Task: estimate the DFT (r2SCAN) result for BaFeGe2O6 in I4/mmm.
Answer: volume of the unit cell (Z = 4) 615.2 Å³

Task: estimate the r2SCAN+rVV10 result for SSb4Te2 in R-3m.
Answer: volume of the unit cell (hexagonal axes, Z = 3) 638.6 Å³

Q: What does r2SCAN+rVV10 give for Hf2Se3Te in P-3m1?
A: The volume of the unit cell is 322.4 Å³ and the number of formula units Z is 2.

Task: estimate the PW91 result for CNi6Si2 in P-62m.
Answer: volume of the unit cell 92.91 Å³, number of formula units Z 1 and volume per atom 10.32 Å³

Task: estimate the DFT (PBEsol) result for fluorite iridium dioxide (remark: doubtful).
Answer: volume of the unit cell (Z = 4) 118.0 Å³

Q: What does DFT (PBE) give for NiSi in Fm-3m?
A: The volume of the unit cell is 106.5 Å³ and the number of formula units Z is 4.

Q: What does PET-OMat-S (machine-learned potential) give for Te2MoO9 in P4/mmm?
A: The volume of the unit cell is 167.4 Å³ and the number of formula units Z is 1.

Q: What does DFT (PBEsol) give for rubidium dibromoiodate (RbIBr2) in R-3m?
A: The volume of the unit cell (hexagonal axes, 12 atoms) is 437.8 Å³.

Q: What does r2SCAN+rVV10 give for CsMnS3Tb in Cmcm?
A: The volume of the unit cell (24 atoms) is 655.7 Å³ and the volume per atom is 27.32 Å³.

Q: What does DFT (PBEsol) give for Ag4LaY in F-43m?
A: The volume of the unit cell (Z = 4) is 513.6 Å³.

Q: What does PET-OMat-S (machine-learned potential) give for Mg8SiSn3 in Pm-3m?
A: The volume of the unit cell (12 atoms) is 300.4 Å³ and the volume per atom is 25.03 Å³.

Q: What does DFT (r2SCAN) give for Ag6BiLi11NaSb5 in P-4m2?
A: The volume of the unit cell is 447.4 Å³ and the number of formula units Z is 1.

Q: What does DFT (r2SCAN) give for AsCuNaO4 in I-4?
A: The volume of the unit cell is 193.1 Å³ and the number of atoms in the cell is 14.

Q: What does r2SCAN+rVV10 give for BeGeHgSe4 in I-4?
A: The volume of the unit cell is 333.1 Å³ and the number of atoms in the cell is 14.

Q: What does DFT (PBE) give for V5CAs3 in P63/mcm?
A: The volume of the unit cell (Z = 2) is 231.5 Å³ and the volume per atom is 12.86 Å³.

Task: estimate the hybrid DFT (HSE06) result for Mg2YNi2 in I4/mmm.
Answer: volume of the unit cell (10 atoms) 182.7 Å³